PbFe(TeO3)2 (C2/c) / r2SCAN+U+rVV10 / formation energy -1.24 eV per atom
NaAg3S2 (Fd-3m) / r²SCAN / average second-order on-site IFC of Na atoms 31 N/m / average second-order on-site IFC of Ag atoms 62 N/m / average second-order on-site IFC of S atoms 94 N/m
cubic Rb2TiF6 (Fm-3m), holes / r2SCAN + SOC (remark: The holes are so heavy that they may hop rather than move in bands, which the calculation assumes) / Seebeck coefficient (1e+18 cm⁻³ doping, 900 K) 914 μV/K / Seebeck coefficient (1e+19 cm⁻³ doping, 900 K) 715 μV/K / Seebeck coefficient (1e+20 cm⁻³ doping, 900 K) 517 μV/K / Seebeck coefficient (1e+21 cm⁻³ doping, 900 K) 318 μV/K
Ag3In5 (P63/mcm) / r²SCAN / nearest-neighbour In–In distance 2.86 Å / nearest-neighbour Ag–In distance 2.94 Å
BaZnSnS4 (Fdd2) / r2SCAN+rVV10 / ⟨q_Bader⟩(Ba) 1.54 e / ⟨q_Bader⟩(Zn) 0.95 e / ⟨q_Bader⟩(Sn) 1.59 e / ⟨q_Bader⟩(S) -1.02 e
MnCoZn4 (P4/mmm), -3% uniaxial strain along [100] / DFT-LDA / total magnetic moment per atom 0.43 Bohr magnetons per atom
CuGa6 (Cmcm) / r²SCAN / imaginary part of the interband dielectric function at 3 eV 11 / imaginary part of the interband dielectric function at 5 eV 3.4
Ti2NbSb (P4/mmm), (110) surface plane, 7.3 Å film / r²SCAN / nearest-neighbor distance averaged over all atoms 2.781 Å / extent of the slab's atomic coordinates along the surface normal 5.639 Å / shortest nearest-neighbor distance 2.718 Å